Crystal; Symmetry; System; Functional; Remark; Result
Ni2IrSe6; C2/m; -; r2SCAN+rVV10; -; "3d-projected electron count per Ni site in the occupied bands 8.6; centre of gravity of the occupied Ni 3d states with respect to the Fermi energy -2.74 eV; 5d-projected electron count per Ir site in the occupied bands 7.6; centre of gravity of the occupied Ir 5d states with respect to the Fermi energy -2.87 eV; 4p-projected electron count per Se site in the occupied bands 4.3; centre of gravity of the occupied Se 4p states with respect to the Fermi energy -3.69 eV"
monoclinic La3Pd7Si4; C2/m, No. 12; -; r2SCAN; -; "L* 76; a* coordinate in CIELAB color space -2; CIE b* 1; C* (CIELAB color) 2"
monoclinic LiSrGdSe3; C2/m, No. 12; -; r2SCAN+rVV10; -; "Sr quadrupolar coupling magnitude 21.7 MHz; highest pure quadrupole resonance frequency of strontium 3.60 MHz; zz component of the Gd electric-field-gradient tensor in its principal axis system -1.23 ×10²¹ V/m²; gadolinium electric field gradient (EFG) asymmetry parameter 0.60; Gd quadrupolar coupling magnitude 37.8 MHz; highest pure quadrupole resonance frequency of gadolinium 20.0 MHz"
cubic EuPdH3; Pm-3m, No. 221; (100) facet, outermost layer EuH, subsurface PdH2; r2SCAN; -; electron work function 2.54 eV
trigonal TiAgB; P-3m1, No. 164; -; r2SCAN; -; "interband contribution to ε2 at 0.5 eV 83; interband contribution to ε2 at 0.75 eV 84; interband contribution to ε2 at 1 eV 50; interband contribution to ε2 at 1.25 eV 35; interband contribution to ε2 at 1.5 eV 26; interband contribution to ε2 at 2 eV 11"
CaGe4Se5; P1; (1-20) surface; r2SCAN+rVV10; -; surface formation energy 0.37 J/m²
LiNbO3-type ZnSnO3; -; -; r2SCAN; -; highest infrared-active longitudinal optical mode frequency 705 cm-1
cubic BaZrF6; Fm-3m, No. 225; (110) biaxial strain, ε = -1.5%; HSE06+BSE; -; "binding energy of the first direct exciton 3.814 eV; first bright exciton energy EX 6.323 eV; onset of the high-absorption region (α ≥ 10/μm) 6.714 eV; 589 nm reflectivity 3.394 %; real refractive index (589 nm) 1.452"
tetragonal Sr2Rh4SnSb3; P-4m2, No. 115; -; r2SCAN; -; Fermi-level density of states 0.55 per eV per atom
monoclinic In2V2O7; C2/m, No. 12; -; Boltzmann equation in r2SCAN+U; without scattering by spins; "ratio of κph along the most conductive direction to that along the least conductive (300 K, Boltzmann equation, r²SCAN+U) 1.08; κ_lat along the lowest-conductivity axis (T = 300 K, BTE, r²SCAN+U) 4.35 W/(m K); average κ_lat (r2SCAN+U, 300 K) 4.49 W/(m K)"
orthorhombic Ca3Ga4Al4; Immm, No. 71; -; r2SCAN; -; "zz component of the Al electric-field-gradient tensor in its principal axis system -1.35 ×10²¹ V/m²; aluminum electric field gradient (EFG) asymmetry parameter 0.93; Al quadrupolar coupling magnitude 4.77 MHz; highest pure quadrupole resonance frequency of aluminum 1.28 MHz"
TaMn2Ge; P4/mmm; -; r2SCAN-L; -; "N(E) within ~0.4 eV of EF 0.544 states/eV per atom; spin polarization near the Fermi level -71.94 %; maximum site-projected spin moment 0.616 μ_B"